Computed values

According to r²SCAN+rVV10, In5Se5Br3 (space group P3m1) has a mh* along the heaviest direction of 4.58 m₀, an energy separation between the highest and second-highest valence bands at the VBM k-point of 0.22 eV, a smallest splitting between the lowest and next conduction bands near the conduction band minimum of 0.38 eV, a minimum VB1–VB2 splitting over states near the VBM of 0.04 eV and an avg. intralayer electron eff. mass of 0.17 m₀.

According to MACE-MPA-0 (machine-learned potential), CoAl5 (space group P2/m) has a K0 of 103 GPa.